Computed values

Task: estimate the r²SCAN+D3(BJ) result for C₆Br₄F₈N₂O₆ (#2).
Answer: unit cell volume 427.8 Å³ and number of formula units Z 1

Q: What does DFT (PBEsol) give for Ta₂NaCsO₆ (#225)?
A: The cell volume V is 523.3 Å³ and the number of formula units Z is 4.

Q: What does r²SCAN+rVV10 give for Ga₃Se₄ (#3)?
A: The conventional cell volume is 355.2 Å³ and the number of atoms in the cell is 14.

Q: What does r2SCAN meta-GGA give for Mg₃LaP₃ (#194)?
A: The volume of the unit cell (Z = 2) is 330.1 Å³.